First-principles data

According to GGA-PBEsol, K3NaCu4S4 (C2/m) has an energy of formation of -0.70 eV/atom.